Computed values

## Li2MnSnSe4 (space group No. 82)
derived from displacements and Berry phases for the dielectric response (r2SCAN) results
mean polar phonon frequency: 174 cm^-1